Sc4ZrAl2 in R-3m; r2SCAN (remark: metallic, and in good metals electrons carry most of the heat); ratio of bulk modulus to shear modulus: 1.89; compressional wave velocity: 5.80 km s⁻¹; S-wave velocity V_S: 3.23 km s⁻¹; v_m: 3.60 km s⁻¹; Debye temperature: 384 K; κ_min: 0.88 W/(m K)
FeCrGeSe4 in P4122; HSE06; calculated energy band gap: 0.00 eV
tetragonal FeGa3 (001)/cubic Si (100) junction; r2SCAN+rVV10 with HSE06 band edges; valence band offset ΔE_v (positive if lower in Si): -0.174 eV; conduction band offset ΔE_c (positive if lower in Si): -0.369 eV
film of hexagonal AuSn (0001) on cubic BeS (110); r2SCAN+rVV10 (remark: this method failed a lab check: work of separation); ideal work of separation: 0.10 J/m^2
α-magnesium diphosphate; r2SCAN; second-order elastic constant C11: 245 GPa; second-order elastic constant C12: 85.9 GPa; second-order elastic constant C13: 68.0 GPa; second-order elastic constant C22: 211 GPa; second-order elastic constant C23: 71.8 GPa; second-order elastic constant C33: 182 GPa
amorphous FeMoB (atomic ratio Fe:Mo:B = 77:10:13); r2SCAN (remark: a learned potential made the glass); c_v (harmonic, 100 K): 0.225 J g⁻¹ K⁻¹; c_v (harmonic, 150 K): 0.310 J g⁻¹ K⁻¹; c_v (harmonic, 200 K): 0.358 J g⁻¹ K⁻¹; c_v (harmonic, 250 K): 0.387 J g⁻¹ K⁻¹; c_v (harmonic, 300 K): 0.406 J g⁻¹ K⁻¹; c_v (harmonic, 400 K): 0.427 J g⁻¹ K⁻¹
Cu2CdGeS2Te2 in Fmm2; HISS (remark: doubtful); directionally averaged hole effective mass (harmonic mean): 0.333 mₑ
AgCuSn in F-43m; OFR2 (remark: doubtful: it includes the strain energy of another functional's geometry); ΔE_f: 0.06 eV atom⁻¹